Calculated properties

Compound  Space group  Theory  Result
AgAuTa2S4  #164  r2SCAN  plasma frequency 1.42 eV; r.m.s. Fermi speed 3.48 ×10⁵ m/s; product of resistivity and mean free path 88.7 ×10⁻¹⁶ Ω m²; smallest principal plasma frequency 1.32 eV; maximum plasma frequency 1.47 eV; ρ_0λ along the best axis 77.0 ×10⁻¹⁶ Ω m²
MnRhPtIn  #119  r2SCAN  plasma frequency 3.30 eV; r.m.s. Fermi speed 6.29 ×10⁵ m/s; product of resistivity and mean free path 31.2 ×10⁻¹⁶ Ω m²; smallest principal plasma frequency 2.78 eV; maximum plasma frequency 4.14 eV; ρ_0λ along the best axis 21.5 ×10⁻¹⁶ Ω m²
BaScIn2  #123  r2SCAN  plasma frequency 4.02 eV; r.m.s. Fermi speed 4.89 ×10⁵ m/s; product of resistivity and mean free path 16.8 ×10⁻¹⁶ Ω m²; smallest principal plasma frequency 3.01 eV; maximum plasma frequency 4.44 eV; ρ_0λ along the best axis 14.0 ×10⁻¹⁶ Ω m²
Mg2AuGa3  Pmm2  r2SCAN  plasma frequency 7.26 eV; r.m.s. Fermi speed 11.8 ×10⁵ m/s; product of resistivity and mean free path 11.6 ×10⁻¹⁶ Ω m²; smallest principal plasma frequency 5.25 eV; maximum plasma frequency 9.33 eV; ρ_0λ along the best axis 7.69 ×10⁻¹⁶ Ω m²
Fe2Ge  Pnma  r2SCAN  plasma frequency 4.48 eV; r.m.s. Fermi speed 3.91 ×10⁵ m/s; product of resistivity and mean free path 12.2 ×10⁻¹⁶ Ω m²; smallest principal plasma frequency 4.25 eV; maximum plasma frequency 4.61 eV; ρ_0λ along the best axis 11.4 ×10⁻¹⁶ Ω m²
NbVGa  #74  r2SCAN  plasma frequency 3.21 eV; r.m.s. Fermi speed 3.06 ×10⁵ m/s; product of resistivity and mean free path 15.9 ×10⁻¹⁶ Ω m²; smallest principal plasma frequency 2.83 eV; maximum plasma frequency 3.83 eV; ρ_0λ along the best axis 11.6 ×10⁻¹⁶ Ω m²
Ti4Ta2Al3N3  C2/c  r2SCAN  plasma frequency 3.61 eV; r.m.s. Fermi speed 4.72 ×10⁵ m/s; product of resistivity and mean free path 18.4 ×10⁻¹⁶ Ω m²; smallest principal plasma frequency 1.57 eV; maximum plasma frequency 4.28 eV; ρ_0λ along the best axis 13.3 ×10⁻¹⁶ Ω m²
VPd4Al  #123  r2SCAN  plasma frequency 4.39 eV; r.m.s. Fermi speed 4.05 ×10⁵ m/s; product of resistivity and mean free path 11.8 ×10⁻¹⁶ Ω m²; smallest principal plasma frequency 3.22 eV; maximum plasma frequency 4.87 eV; ρ_0λ along the best axis 9.61 ×10⁻¹⁶ Ω m²
TiV5C3  #12  r2SCAN  plasma frequency 3.20 eV; r.m.s. Fermi speed 2.83 ×10⁵ m/s; product of resistivity and mean free path 14.3 ×10⁻¹⁶ Ω m²; smallest principal plasma frequency 2.75 eV; maximum plasma frequency 3.56 eV; ρ_0λ along the best axis 11.8 ×10⁻¹⁶ Ω m²
Zr5Ge3N  P63/mcm  r2SCAN  plasma frequency 2.61 eV; r.m.s. Fermi speed 3.41 ×10⁵ m/s; product of resistivity and mean free path 26.3 ×10⁻¹⁶ Ω m²; smallest principal plasma frequency 2.15 eV; maximum plasma frequency 3.36 eV; ρ_0λ along the best axis 17.6 ×10⁻¹⁶ Ω m²
MnNi4Au  #216  r2SCAN  plasma frequency 4.77 eV; r.m.s. Fermi speed 3.51 ×10⁵ m/s; product of resistivity and mean free path 10.4 ×10⁻¹⁶ Ω m²; current spin polarisation P 57 %
Zr2Ta3Fe  #194  r2SCAN  plasma frequency 3.16 eV; r.m.s. Fermi speed 3.09 ×10⁵ m/s; product of resistivity and mean free path 16.9 ×10⁻¹⁶ Ω m²; smallest principal plasma frequency 3.08 eV; maximum plasma frequency 3.19 eV; ρ_0λ along the best axis 16.3 ×10⁻¹⁶ Ω m²
YScPdCu  #216  r2SCAN  plasma frequency 5.54 eV; r.m.s. Fermi speed 5.67 ×10⁵ m/s; product of resistivity and mean free path 9.50 ×10⁻¹⁶ Ω m²
MgPdPtAu  #47  r2SCAN  plasma frequency 6.13 eV; r.m.s. Fermi speed 6.74 ×10⁵ m/s; product of resistivity and mean free path 9.88 ×10⁻¹⁶ Ω m²; smallest principal plasma frequency 5.66 eV; maximum plasma frequency 6.40 eV; ρ_0λ along the best axis 9.19 ×10⁻¹⁶ Ω m²
IrCuSn2  #164  r2SCAN  plasma frequency 6.60 eV; r.m.s. Fermi speed 8.72 ×10⁵ m/s; product of resistivity and mean free path 10.1 ×10⁻¹⁶ Ω m²; smallest principal plasma frequency 4.78 eV; maximum plasma frequency 7.34 eV; ρ_0λ along the best axis 8.15 ×10⁻¹⁶ Ω m²
HfTiSnC  P-6m2  r2SCAN  plasma frequency 4.82 eV; r.m.s. Fermi speed 6.12 ×10⁵ m/s; product of resistivity and mean free path 13.8 ×10⁻¹⁶ Ω m²; smallest principal plasma frequency 3.29 eV; maximum plasma frequency 5.42 eV; ρ_0λ along the best axis 11.1 ×10⁻¹⁶ Ω m²